AlN (P4$_2$/mnm, tetragonal), interstitial Al, at the allowed chemical potentials that minimize its formation energy by r²SCAN with HSE06 band edges => formation energy E$_f$ of the defect with charge +3 for a Fermi level at the top of the valence band -4.07 eV, formation energy E$_f$ of the defect with charge +2 for a Fermi level at the top of the valence band -0.32 eV, formation energy E$_f$ of the defect with charge +1 for a Fermi level at the top of the valence band 3.60 eV, formation energy E$_f$ of the defect with charge 0 for a Fermi level at the top of the valence band 8.33 eV, formation energy E$_f$ of the defect with charge -1 for a Fermi level at the top of the valence band 13.10 eV, formation energy E$_f$ of the defect with charge -2 for a Fermi level at the top of the valence band 18.79 eV
Al$_2$CS (P$\bar{4}$m2, tetragonal), C-site vacancy, at the allowed chemical potentials that minimize its formation energy by r²SCAN with HSE06 band edges (remark: further charges may be stable) => formation energy E$_f$ of the defect with charge +4 for a Fermi level at the top of the valence band -0.89 eV, formation energy E$_f$ of the defect with charge +3 for a Fermi level at the top of the valence band -0.62 eV, formation energy E$_f$ of the defect with charge +2 for a Fermi level at the top of the valence band -0.57 eV
Li3BS3 (Pnma), interstitial H, in the growth that favours it most by r²SCAN with HSE06 band edges => formation energy E$_f$ of the defect with charge +1 for a Fermi level at the top of the valence band -0.35 eV, formation energy E$_f$ of the defect with charge -1 for a Fermi level at the top of the valence band 3.41 eV
wurtzite InP, interstitial In, at the allowed chemical potentials that minimize its formation energy by r²SCAN+rVV10 with HSE06 band edges => formation energy E$_f$ of the defect with charge +2 for a Fermi level at the top of the valence band 1.25 eV, formation energy E$_f$ of the defect with charge +1 for a Fermi level at the top of the valence band 1.50 eV, formation energy E$_f$ of the defect with charge 0 for a Fermi level at the top of the valence band 2.96 eV
Ca$_9$CdO$_{10}$ (C2/m, monoclinic), Co dopant on a Cd site, at the allowed chemical potentials that minimize its formation energy by r²SCAN with HSE06 band edges (remark: further charges may be stable) => formation energy E$_f$ of the defect with charge +2 for a Fermi level at the top of the valence band -1.65 eV, formation energy E$_f$ of the defect with charge +1 for a Fermi level at the top of the valence band -0.79 eV, formation energy E$_f$ of the defect with charge -1 for a Fermi level at the top of the valence band 4.45 eV
Y$_2$S$_3$ (Pnma, orthorhombic), N dopant on a S site, Wyckoff position 4c at (0.12, 0.25, 0.94), growth conditions giving the defect its lowest formation energy by r²SCAN with HSE06 band edges => formation energy E$_f$ of the defect with charge +1 for a Fermi level at the top of the valence band 1.07 eV, formation energy E$_f$ of the defect with charge -1 for a Fermi level at the top of the valence band 2.93 eV
MgZnO$_2$ (P3m1, trigonal), interstitial Mg, at the allowed chemical potentials that minimize its formation energy by r²SCAN with HSE06 band edges (remark: further charges may be stable) => formation energy E$_f$ of the defect with charge +2 for a Fermi level at the top of the valence band -1.66 eV
Sc4SeS5 (C2/m), F on S's site, site 4i at 0.34 0 0.67, in the growth that favours it most by r²SCAN with HSE06 band edges (remark: Its formation energy is below zero at every Fermi level, so either the crystal takes up this defect in bulk, or a competing phase that would limit it isn't listed) => formation energy E$_f$ of the defect with charge +1 for a Fermi level at the top of the valence band -1.34 eV, formation energy E$_f$ of the defect with charge 0 for a Fermi level at the top of the valence band -0.37 eV
Li$_2$In$_2$SiSe$_6$ (Cc, monoclinic), In-site vacancy, Wyckoff 4a (0.34, 0.07, 0.01), at the chemical potential limit that most favors the defect by r²SCAN+rVV10 with HSE06 band edges (remark: further charges may be stable) => formation energy E$_f$ of the defect with charge +3 for a Fermi level at the top of the valence band 0.95 eV, formation energy E$_f$ of the defect with charge +2 for a Fermi level at the top of the valence band 0.80 eV, formation energy E$_f$ of the defect with charge +1 for a Fermi level at the top of the valence band 1.18 eV, formation energy E$_f$ of the defect with charge 0 for a Fermi level at the top of the valence band 2.38 eV, formation energy E$_f$ of the defect with charge -1 for a Fermi level at the top of the valence band 3.27 eV, formation energy E$_f$ of the defect with charge -2 for a Fermi level at the top of the valence band 5.11 eV
Ca4Si2O7F2 (P21/c), Dy on Ca's site, site 4e at 0.03 0.08 0.32, in the growth that favours it most by r²SCAN with HSE06 band edges => formation energy E$_f$ of the defect with charge +1 for a Fermi level at the top of the valence band -4.29 eV, formation energy E$_f$ of the defect with charge 0 for a Fermi level at the top of the valence band 1.30 eV, formation energy E$_f$ of the defect with charge -1 for a Fermi level at the top of the valence band 7.05 eV
NaRhZrO$_4$ (Imma, orthorhombic), Na-site vacancy, at the allowed chemical potentials that minimize its formation energy by r²SCAN with HSE06 band edges (remark: further charges may be stable) => formation energy E$_f$ of the defect with charge 0 for a Fermi level at the top of the valence band 1.78 eV, formation energy E$_f$ of the defect with charge -1 for a Fermi level at the top of the valence band 2.25 eV
CuAsO$_4$ (C2/m, monoclinic), F dopant on an O site, 4i, frac. coords. 0.15 0 0.59, atomic μ fixed by the host's decomposition phases by r²SCAN+rVV10 with HSE06 band edges (remark: further charges may be stable) => formation energy E$_f$ of the defect with charge +1 for a Fermi level at the top of the valence band -1.23 eV